Task: estimate the r²SCAN+rVV10 result for TlLuSe2 (space group R-3m, #166) (absolute temperature 300 K).
Answer: cubic forces at classical thermal displacements percent of harmonic 21, four phonon percent of heat carrying phonons scattering 22 and tunnelling percent of conductivity 4

Task: estimate the r2SCAN meta-GGA result for SrAl2Ge2O8 (space group P-3, #147) (absolute temperature 300 K).
Answer: cubic forces at classical thermal displacements percent of harmonic 15, four phonon percent of heat carrying phonons scattering 14 and tunnelling percent of conductivity 5

Q: What does r2SCAN meta-GGA give for hafnium dodecaboride (HfB12) (space group Fm-3m, #225) (absolute temperature 600 K)?
A: The cubic forces at classical thermal displacements percent of harmonic is 19, the four phonon percent of heat carrying phonons scattering is 15 and the tunnelling percent of conductivity is 26.

Q: What does r²SCAN+U give for MgMnAsO6 (space group P-31c, #163) (absolute temperature 600 K)?
A: The cubic forces at classical thermal displacements percent of harmonic is 22, the four phonon percent of heat carrying phonons scattering is 5 and the tunnelling percent of conductivity is 12.

Task: estimate the r2SCAN meta-GGA result for Cs4Pa3O10 (space group I4/mmm, #139) (absolute temperature 600 K).
Answer: cubic forces at classical thermal displacements percent of harmonic 29, four phonon percent of heat carrying phonons scattering 13 and tunnelling percent of conductivity 20

Q: What does r2SCAN meta-GGA give for LiEu2(CN2)I3 (space group Fd-3m) (at 300 K)?
A: The cubic forces at classical thermal displacements percent of harmonic is 17, the four phonon percent of heat carrying phonons scattering is 15 and the tunnelling percent of conductivity is 32.

Q: What does r2SCAN meta-GGA give for ScAlCO (space group P63mc, #186) (absolute temperature 300 K)?
A: The cubic forces at classical thermal displacements percent of harmonic is 14, the four phonon percent of heat carrying phonons scattering is 3 and the tunnelling percent of conductivity is 1.

Task: estimate the r²SCAN+rVV10 result for Na3SbSe3 (space group P213) (at 300 K).
Answer: cubic forces at classical thermal displacements percent of harmonic 24, four phonon percent of heat carrying phonons scattering 12 and tunnelling percent of conductivity 30

Task: estimate the r²SCAN+rVV10 result for calcium phosphide (Ca3P2) (space group C2/m, #12) (absolute temperature 600 K).
Answer: cubic forces at classical thermal displacements percent of harmonic 25, four phonon percent of heat carrying phonons scattering 15 and tunnelling percent of conductivity 29

Task: estimate the r2SCAN meta-GGA result for open-framework silicon (Si24) (space group Cmcm, #63) (absolute temperature 300 K).
Answer: cubic forces at classical thermal displacements percent of harmonic 14, four phonon percent of heat carrying phonons scattering 5 and tunnelling percent of conductivity 0.00

Q: What does r²SCAN+rVV10 give for GaPSe3S (space group P1) (at 300 K)?
A: The cubic forces at classical thermal displacements percent of harmonic is 16, the four phonon percent of heat carrying phonons scattering is 10 and the tunnelling percent of conductivity is 1.

Task: estimate the r2SCAN meta-GGA result for Lu6RuO12 (space group R-3, #148) (absolute temperature 600 K).
Answer: cubic forces at classical thermal displacements percent of harmonic 23, four phonon percent of heat carrying phonons scattering 22 and tunnelling percent of conductivity 33